First-principles data

Formula & Space group & Theory & Remark & Result \\
\hline
BaMg₁₁Au & C2/m & r²SCAN & - & single-crystal elastic constant C46 0.9 GPa \\
RbIn5S8 & C2/m & r²SCAN & - & single-crystal elastic constant C11 93.3 GPa; single-crystal elastic constant C12 33.7 GPa; single-crystal elastic constant C13 22.2 GPa; single-crystal elastic constant C22 96.2 GPa; single-crystal elastic constant C23 19.6 GPa; single-crystal elastic constant C33 67.1 GPa \\
La₆Al₂SiS₁₄ & P3 & r²SCAN & - & single-crystal elastic constant C11 112 GPa; single-crystal elastic constant C12 40.3 GPa; single-crystal elastic constant C13 45.4 GPa; single-crystal elastic constant C33 80.7 GPa; single-crystal elastic constant C44 34.4 GPa; single-crystal elastic constant C14 2.2 GPa \\
KInP₂S₇ & C2 & r²SCAN & - & single-crystal elastic constant C46 0.3 GPa \\
ScAs₃S₆ & P2₁/m & r2SCAN+rVV10 & - & single-crystal elastic constant C46 9.4 GPa \\
digallium tritelluride (Ga₂Te₃) & P2₁/c & r2SCAN+rVV10 & - & single-crystal elastic constant C46 1.3 GPa \\
Bi₄I & C2/m & r2SCAN+rVV10 & - & single-crystal elastic constant C11 41.0 GPa; single-crystal elastic constant C12 22.2 GPa; single-crystal elastic constant C13 20.1 GPa; single-crystal elastic constant C22 56.0 GPa; single-crystal elastic constant C23 15.1 GPa; single-crystal elastic constant C33 58.4 GPa \\
Eu5Ru2O12 & C2/m & r²SCAN & - & single-crystal elastic constant C46 6.8 GPa \\
Cs2CrH4F10 & P21/c & r2SCAN+U & - & single-crystal elastic constant C46 0.9 GPa \\
In₆Se₇ & P2₁/m & r2SCAN+rVV10 & - & single-crystal elastic constant C44 26.9 GPa; single-crystal elastic constant C55 16.0 GPa; single-crystal elastic constant C66 25.3 GPa; single-crystal elastic constant C15 1.2 GPa; single-crystal elastic constant C25 1.6 GPa; single-crystal elastic constant C35 0.2 GPa \\
MgRhSi₃ & Imm2 & r²SCAN & - & single-crystal elastic constant C44 56.3 GPa; single-crystal elastic constant C55 26.8 GPa; single-crystal elastic constant C66 24.1 GPa \\
Ca₄Zn₃Si & Pmm2 & r²SCAN & - & single-crystal elastic constant C44 25.3 GPa; single-crystal elastic constant C55 21.9 GPa; single-crystal elastic constant C66 31.8 GPa \\
AgCuPSe4 & I-4 & r2SCAN+rVV10 & - & single-crystal elastic constant C11 39.3 GPa; single-crystal elastic constant C12 29.4 GPa; single-crystal elastic constant C13 32.6 GPa; single-crystal elastic constant C33 44.1 GPa; single-crystal elastic constant C44 9.6 GPa; single-crystal elastic constant C66 11.9 GPa \\
strontium tantalum oxynitride (SrTaO₂N) & Pmc2₁ & r²SCAN & - & single-crystal elastic constant C11 357 GPa; single-crystal elastic constant C12 133 GPa; single-crystal elastic constant C13 110 GPa; single-crystal elastic constant C22 291 GPa; single-crystal elastic constant C23 66.4 GPa; single-crystal elastic constant C33 259 GPa \\
BaSrMnSe₃ & Cmcm & r2SCAN+rVV10 & elastically unstable & single-crystal elastic constant C44 -11.5 GPa; single-crystal elastic constant C55 25.9 GPa; single-crystal elastic constant C66 31.5 GPa \\
C7H9ClN4O4S & P-1 & r2SCAN+rVV10 & - & single-crystal elastic constant C11 17.1 GPa; single-crystal elastic constant C12 12.1 GPa; single-crystal elastic constant C13 14.0 GPa; single-crystal elastic constant C22 44.7 GPa; single-crystal elastic constant C23 18.1 GPa; single-crystal elastic constant C33 25.4 GPa \\
Sr₂ZnO₃ & Pnma & r²SCAN & - & single-crystal elastic constant C11 162 GPa; single-crystal elastic constant C12 69.4 GPa; single-crystal elastic constant C13 69.1 GPa; single-crystal elastic constant C22 180 GPa; single-crystal elastic constant C23 54.3 GPa; single-crystal elastic constant C33 144 GPa \\
TaNb₂Te₆ & Cm & r2SCAN+rVV10 & - & single-crystal elastic constant C44 32.4 GPa; single-crystal elastic constant C55 21.7 GPa; single-crystal elastic constant C66 33.7 GPa; single-crystal elastic constant C15 2.3 GPa; single-crystal elastic constant C25 6.0 GPa; single-crystal elastic constant C35 24.1 GPa \\
Mg₃Ni₇B₂ & R-3m & r²SCAN & - & single-crystal elastic constant C11 243 GPa; single-crystal elastic constant C12 91.7 GPa; single-crystal elastic constant C13 89.4 GPa; single-crystal elastic constant C33 291 GPa; single-crystal elastic constant C44 57.0 GPa; single-crystal elastic constant C14 3.6 GPa \\
La₂AgIn₂ & C2/m & r²SCAN & - & single-crystal elastic constant C44 32.5 GPa; single-crystal elastic constant C55 18.7 GPa; single-crystal elastic constant C66 23.2 GPa; single-crystal elastic constant C15 2.8 GPa; single-crystal elastic constant C25 0.3 GPa; single-crystal elastic constant C35 -1.2 GPa \\
SrLa₂Sn₉ & P4/mmm & r²SCAN & - & single-crystal elastic constant C11 82.0 GPa; single-crystal elastic constant C12 40.9 GPa; single-crystal elastic constant C13 41.3 GPa; single-crystal elastic constant C33 79.9 GPa; single-crystal elastic constant C44 33.6 GPa; single-crystal elastic constant C66 35.8 GPa \\
BaInNbO₅ & C2/c & r²SCAN & elastically unstable & single-crystal elastic constant C44 9.4 GPa; single-crystal elastic constant C55 65.1 GPa; single-crystal elastic constant C66 31.2 GPa; single-crystal elastic constant C15 55.6 GPa; single-crystal elastic constant C25 10.0 GPa; single-crystal elastic constant C35 -12.0 GPa \\
TiIrZn & P-3m1 & r²SCAN & - & single-crystal elastic constant C11 330 GPa; single-crystal elastic constant C12 145 GPa; single-crystal elastic constant C13 110 GPa; single-crystal elastic constant C33 350 GPa; single-crystal elastic constant C44 43.1 GPa; single-crystal elastic constant C14 -39.5 GPa \\
ScFe₂B₂C & I4/mmm & r²SCAN & - & single-crystal elastic constant C11 249 GPa; single-crystal elastic constant C12 188 GPa; single-crystal elastic constant C13 80.6 GPa; single-crystal elastic constant C33 412 GPa; single-crystal elastic constant C44 69.3 GPa; single-crystal elastic constant C66 176 GPa \\
Sc₆PTe₅ & C2/m & r²SCAN & - & single-crystal elastic constant C11 111 GPa; single-crystal elastic constant C12 37.4 GPa; single-crystal elastic constant C13 44.1 GPa; single-crystal elastic constant C22 108 GPa; single-crystal elastic constant C23 43.1 GPa; single-crystal elastic constant C33 106 GPa \\
BaErAgSe₃ & Cmcm & r2SCAN+rVV10 & - & single-crystal elastic constant C44 16.9 GPa; single-crystal elastic constant C55 27.9 GPa; single-crystal elastic constant C66 39.1 GPa \\
gamma-manganese dioxide & C2/m & r2SCAN+U & - & single-crystal elastic constant C11 340 GPa; single-crystal elastic constant C12 127 GPa; single-crystal elastic constant C13 160 GPa; single-crystal elastic constant C22 460 GPa; single-crystal elastic constant C23 97.9 GPa; single-crystal elastic constant C33 197 GPa \\
Cu₃NiF₆ & P-1 & r2SCAN+U & - & single-crystal elastic constant C44 17.5 GPa; single-crystal elastic constant C55 16.5 GPa; single-crystal elastic constant C66 11.2 GPa; single-crystal elastic constant C14 4.8 GPa; single-crystal elastic constant C15 12.8 GPa; single-crystal elastic constant C16 5.2 GPa \\
titanium tetrafluoride (TiF₄) & P-1 & r2SCAN+rVV10 & - & single-crystal elastic constant C45 -0.1 GPa; single-crystal elastic constant C46 0.7 GPa; single-crystal elastic constant C56 -4.8 GPa \\
Mg₅TiPd₆ & Cmmm & r²SCAN & - & single-crystal elastic constant C44 60.1 GPa; single-crystal elastic constant C55 58.6 GPa; single-crystal elastic constant C66 9.2 GPa \\
Mg5PtAg4 & P4/mmm & r²SCAN & - & single-crystal elastic constant C11 94.8 GPa; single-crystal elastic constant C12 72.6 GPa; single-crystal elastic constant C13 70.3 GPa; single-crystal elastic constant C33 87.7 GPa; single-crystal elastic constant C44 59.4 GPa; single-crystal elastic constant C66 54.0 GPa \\
CaIr₆Al₁₂ & R-3m & r²SCAN & - & single-crystal elastic constant C11 193 GPa; single-crystal elastic constant C12 89.8 GPa; single-crystal elastic constant C13 91.6 GPa; single-crystal elastic constant C33 216 GPa; single-crystal elastic constant C44 62.1 GPa; single-crystal elastic constant C14 -19.1 GPa \\